Q: What does PBEsol, with independent particles give for intermetallic Y4AgHg3 (space group I4/mmm) (gap: HSE06, wavelength: 365, period: 100, width: 30, height: 150)?
A: The film n at 365 nm is 2.13 and the film k at 365 nm is 2.67.